NaPdH₂ [P4/mmm, #123]; r²SCAN; unit cell volume (Z = 1) 43.16 Å³; volume per atom 10.79 Å³
zinc-blende tin monocarbide; r²SCAN; volume of the unit cell 128.9 Å³; number of formula units Z 4
CaHfZrN₃ [P3̄m1, #164]; r²SCAN; unit-cell volume 151.7 Å³; number of formula units Z 2
Ti₇Cd₂Al₂C₄ [P3̄m1, #164]; r²SCAN+rVV10; unit cell volume 209.8 Å³; number of formula units Z 1
As₃SbSe₂Te₄ [Cm, #8]; HSE06+D3 (remark: doubtful: the cell's symmetry or starting geometry may have kept it from a lower structure); cell volume (20 atoms) 539.0 Å³
A15 Zr3Au [Pm-3n]; PET-OMat (a learned potential that was trained on PBE), at its own relaxed structure and not DFT's; volume of the unit cell 169.3 Å³; number of formula units Z 2
TaMo₂N₃ [R32, #155]; optB88-vdW; conventional cell volume (hexagonal axes) 188.8 Å³; number of formula units Z 3
Zn₆SSe₅ [C2/m, #12]; PET-OMat-S (machine-learned potential); unit cell volume 458.2 Å³; number of atoms in the cell 24; volume per atom 19.09 Å³
NaLi₆SbO₆ [R3̄m, #166]; r²SCAN; cell volume (hexagonal axes) 409.9 Å³; number of formula units Z 3
YCo6P4 [P-6m2]; r²SCAN; cell volume V 128.9 Å³; number of formula units Z 1; volume per atom 11.72 Å³
Y₄Sb₃Se [Pmm2, #25]; r²SCAN; cell volume V 234.9 Å³; number of atoms in the cell 8
BaSrMnVO₆ [F4̄3m, #216]; PBEsol; volume of the conventional unit cell (40 atoms) 453.1 Å³
V3SnO8 [Immm]; AM05; cell volume V (24 atoms) 249.2 Å³
WIr₂Co [Ama2, #40]; r²SCAN; unit cell volume 216.5 Å³; number of atoms in the cell 16
Li5AgCu4 [Cmmm]; PET-OMat-S (machine-learned potential); unit cell volume 277.4 Å³; number of atoms in the cell 20
KHBr₂ [I4/mcm, #140]; r²SCAN; cell volume V 442.5 Å³; number of formula units Z 4
MgHg₃Te₄ [Pm, #6]; PBEsol; unit cell volume 274.6 Å³; number of atoms in the cell 8
CsYTlInI₆ [R3, #146]; PET-OMat-S (machine-learned potential); volume of the conventional unit cell (hexagonal axes) 1551 Å³; number of formula units Z 3
Ca₂Au₂Pb [P4/mbm, #127]; PBE; cell volume (Z = 2) 256.6 Å³
Ne₂MoS₂ [P3̄m1, #164]; r²SCAN+rVV10; volume of the conventional unit cell (10 atoms) 187.6 Å³
antimony selenide bromide (SbSeBr) [Cmc2₁, #36]; PET-OMat-S+D3(BJ) (machine-learned potential); volume of the conventional unit cell 354.9 Å³; number of atoms in the cell 12
W₃Nb [Pmm2, #25]; SevenNet-0 (machine-learned potential); volume of the conventional unit cell (Z = 2) 134.2 Å³; volume per atom 16.78 Å³
MnP-type FeP [Pnma]; PET-OMat-S (machine-learned potential); unit-cell volume (8 atoms) 90.58 Å³
HfZr₅Si₄ [P4/m, #83]; r²SCAN; unit cell volume (10 atoms) 185.9 Å³; volume per atom 18.59 Å³